Ti2Au (I4/mmm) / AM05 / elastic Debye temperature θD: 309.6 K
Hg2Zn4S5Se (R3m, #160) / GGA-PBEsol / elastic Debye temperature θD: 249.8 K
Li2RaSiSe4 (I-42m) / GGA-PBEsol / elastic Debye temperature θD: 217.4 K
CaLuZn (I4mm) / HSE / elastic Debye temperature θD: 249.0 K
HfTeH2 (R3m, #160) / HISS / elastic Debye temperature θD: 371.4 K
Mg2YAg (Imm2) / GGA-PBEsol / elastic Debye temperature θD: 284.2 K
Zr6MoCu (Pmmm, #47) / r²SCAN / elastic Debye temperature θD: 296.8 K
K2InI5 (C2, #5) / CAM-B3LYP+SOC / elastic Debye temperature θD: 78.83 K
Pb3ZnSSe3 (Amm2, #38) / GGA-PBEsol / elastic Debye temperature θD: 171.4 K
BaLaPSe (R3m, #160) / GGA-PBEsol / elastic Debye temperature θD: 260.9 K
TaNbAl6 (P4/nmm, #129), SL with (m, n) = (2, 2) / HSE / elastic Debye temperature θD: 587.8 K
Mo3Rh4Ir (Cmm2, #35) / GGA-PBEsol / elastic Debye temperature θD: 448.0 K
K2NiTe2 (C2/m) / r²SCAN / elastic Debye temperature θD: 163.3 K
K2AuBr2Cl2 (Cmmm) / optB88-vdW / elastic Debye temperature θD: 157.6 K